Calculated properties

At the r²SCAN+SOC level, RbAcS₂ (space group R3̄m) shows a spin-splitting energy ΔE (VB) of 0.00 meV, a coefficient α of the SOC-induced valence-band spin splitting of 0.00 eV Å, a conduction-band spin splitting Δc of 0.00 meV and a linear spin-splitting coefficient of the conduction band of 0.00 eV Å.
According to r²SCAN+SOC, K₂NaCaCl₅ (space group Cmc2₁) has a spin-splitting energy ΔE (VB) of 24 meV, a coefficient α of the SOC-induced valence-band spin splitting of 0.22 eV Å and a conduction-band spin splitting Δc of 0.00 meV.